Within PET-MAD, harmonic, at constant volume, on a structure that the potential relaxed and DFT didn't, HfWO5 in P-1 is found to have a lattice specific heat Cv at 298 K (harmonic phonons, ML potential) of 130.9 J/(mol K).
LaAgCd10 in I4_1/amd (element: La) was studied in a learned potential, harmonic, at constant volume, without any electrons' part, on a structure that the potential relaxed and DFT didn't, where its lattice specific heat Cv at 298 K (harmonic phonons, ML potential) equals 293 J/(mol K).
Within a learned potential, harmonic, at constant volume, without any electrons' part, on a structure that the potential relaxed and DFT didn't, Cs2Ba2OTe2 in I4/mmm is found to have a lattice specific heat Cv at 298 K (harmonic phonons, ML potential) of 170.1 J/(mol K).
Within a learned potential, harmonic, at constant volume, without any electrons' part, on a structure that the potential relaxed and DFT didn't, Pd8Au2Al in C2/m is found to have a lattice specific heat Cv at 298 K (harmonic phonons, ML potential) of 262 J/(mol K).